[HISS] NbNi in P4/nmm, #129: lowest zone-center optical phonon frequency (negative if imaginary) = 174.1 cm^-1
[DFT (r2SCAN)] MgZnSeS in P1, +1.2% biaxial strain in the (001) plane: lowest zone-center optical phonon frequency (negative if imaginary) = 63.15 cm^-1, mean clamped-ion dielectric constant = 5.169, n∞ (orientational average) = 2.273
[GFN1-xTB (tight binding)] Ti3SeS in Cmcm: lowest zone-center optical phonon frequency (negative if imaginary) = 30.62 cm^-1
[DFT (r2SCAN)] L21 Ni2CuSn: lowest zone-center optical phonon frequency (negative if imaginary) = 163.6 cm^-1
[DFT (PBEsol)] Ba2Te2SeS in P1, #1, (001) biaxial strain, ε = -2.4%: lowest zone-center optical phonon frequency (negative if imaginary) = 33.18 cm^-1
[DFT (PBEsol)] NbAu5 in Cmmm, #65: lowest zone-center optical phonon frequency (negative if imaginary) = 62.16 cm^-1
[DFT (r2SCAN)] FeB in P-6m2, #187, biaxially strained by +2.25% in the (11-20) plane, cell otherwise fixed: lowest zone-center optical phonon frequency (negative if imaginary) = 521.7 cm^-1
[DFT (PBEsol)] L12 TiPd3 in Pm-3m, +2% biaxial strain in the (001) plane, other dimensions held: lowest zone-center optical phonon frequency (negative if imaginary) = 123.3 cm^-1